Calculated properties

crystal; space group; functional; result
Mn₃Ni₂O₈; P6₃mc; r2SCAN+U+rVV10; unit cell volume (Z = 2) 260.5 Å³
Ag₃HfNaTe₄; P-43m; r2SCAN meta-GGA; "cell volume 292.9 Å³; number of formula units Z 1"
PSbSr; P4/nmm; PBE+D3; "unit cell volume 174.7 Å³; number of atoms in the cell 6; volume per atom 29.12 Å³"
Be₃F₂H₄; C2; HSE06 hybrid DFT; unit cell volume (Z = 2) 202.7 Å³
GeSn₂Sr₅; P4/mbm; r2SCAN meta-GGA; "volume of the conventional unit cell (32 atoms) 1161 Å³; volume per atom 36.27 Å³"
ZrTiSe2Te2; P-3m1; rev-vdW-DF2; "conventional cell volume 151.3 Å³; number of formula units Z 1"
LiScSe2; R-3m; r2SCAN meta-GGA; unit cell volume (hexagonal axes, Z = 3) 247.0 Å³
La8CuGe5; I-4; r2SCAN meta-GGA; "cell volume 816.8 Å³; number of atoms in the cell 28"